DFT results

PBEsol predicts that La2Zn2GeSn [P-6m2, No. 187] has a unit cell volume of 143.3 Å³, a number of formula units Z of 1 and a volume per atom of 23.89 Å³.
r²SCAN gives Y2Sc3Cu5Ge5 [R3m, No. 160] a unit cell volume (hexagonal axes) of 787.5 Å³ and a number of atoms in the cell of 45.